## CuAu-ordered InGaP2 (P-4m2)
r²SCAN results
specific heat at 300 K: 0.362 J/(g K)